Calculated properties

With r²SCAN, we obtain for K2FeC4O4 (Fddd, no. 70) an EFG V_zz (K) of 1.18 ×10²¹ V/m², an EFG asymmetry (K) of 0.41, a size of the K NMR quadrupolar coupling C_Q of 1.71 MHz, a highest nuclear quadrupole resonance frequency of potassium of 0.882 MHz, an EFG V_zz (Fe) of 1.31 ×10²¹ V/m² and an EFG asymmetry (Fe) of 0.19.
Calculations on Ba3Ag2Ge3 (Cmcm, no. 63) with r²SCAN yield a g(E_F) of 0.57 per eV per atom.
With r²SCAN, we obtain for Ba2AcPuO6 (P21/c) a heat of formation of -3.26 eV per atom.
With r²SCAN, we obtain for Na2ZnO2 (P21/c) a n(Zn 3d) per atom summed over filled states of 9.9, a DOS-weighted average of E − E_VBM over occupied Zn 3d states of -4.71 eV, a n(O 2p) per atom summed over filled states of 5.4 and a DOS-weighted average of E − E_VBM over occupied O 2p states of -1.70 eV.